compound & space group & theory & result \\
\hline
Tl2VBr6 & C2/m, No. 12 & r2SCAN+U+rVV10 & shortest V–Br bond length 2.46 Å; shortest Tl–Br bond length 3.38 Å \\
Sc3AuN & C2/c, No. 15 & r2SCAN meta-GGA & shortest Sc–N bond length 2.22 Å; shortest Sc–Au bond length 2.75 Å \\
bayerite aluminum hydroxide & P2_1/c, No. 14 & r2SCAN+rVV10 & shortest O–H bond length 0.97 Å; shortest Al–O bond length 1.87 Å \\
Ca2PdCu3P4 & P-4m2, No. 115 & r2SCAN meta-GGA & shortest Cu–P bond length 2.29 Å; shortest Pd–P bond length 2.44 Å; shortest Ca–P bond length 3.10 Å \\
Co3Te2Se2 & C2/m, No. 12 & r2SCAN meta-GGA & shortest Co–Se bond length 2.35 Å; shortest Co–Te bond length 2.61 Å \\
Hf2NbZn3 & P4/mmm, No. 123 & r2SCAN meta-GGA & shortest Nb–Zn bond length 2.77 Å; shortest Hf–Zn bond length 2.83 Å \\
Y4MgRh5 & P4/mmm & r2SCAN meta-GGA & shortest Mg–Rh bond length 2.80 Å; shortest Y–Rh bond length 2.90 Å \\
Hf2ON2 & P1, No. 1 & r2SCAN meta-GGA & shortest Hf–N bond length 2.06 Å; shortest Hf–O bond length 2.11 Å \\
RbAg2Br4 & P4_2/mmc, No. 131 & r2SCAN+rVV10 & shortest Ag–Br bond length 2.63 Å; shortest Rb–Br bond length 3.45 Å \\
AgInPoSe & I2_12_12_1, No. 24 & r2SCAN+rVV10 & shortest Ag–Se bond length 2.62 Å; shortest In–Se bond length 2.64 Å; shortest In–Po bond length 2.86 Å \\
Sr3Pd2Ag & Pnma, No. 62 & r2SCAN meta-GGA & shortest Pd–Ag bond length 2.74 Å; shortest Sr–Pd bond length 3.16 Å; shortest Sr–Ag bond length 3.17 Å \\
Sr2AlO3Cl & P4/nmm, No. 129 & r2SCAN meta-GGA & shortest Al–O bond length 1.80 Å; shortest Sr–O bond length 2.49 Å; shortest Sr–Cl bond length 2.95 Å \\
Cs2RbIrO6 & Fm-3m, No. 225 & r2SCAN meta-GGA & shortest Ir–O bond length 1.84 Å; shortest Rb–O bond length 2.75 Å; shortest Cs–O bond length 3.28 Å \\
Sc3Ta2WC6 & C2/m & r2SCAN meta-GGA & shortest W–C bond length 2.19 Å; shortest Ta–C bond length 2.21 Å; shortest Sc–C bond length 2.30 Å \\
Lu7Ni2Te2 & Imm2 & r2SCAN meta-GGA & shortest Lu–Ni bond length 2.71 Å; shortest Lu–Te bond length 3.06 Å \\
C10H4Ba2O9 & C2/c & r2SCAN+rVV10 & shortest H–O bond length 0.98 Å; shortest H–C bond length 1.08 Å; shortest C–O bond length 1.25 Å; shortest C–C bond length 1.39 Å; shortest Ba–O bond length 2.64 Å \\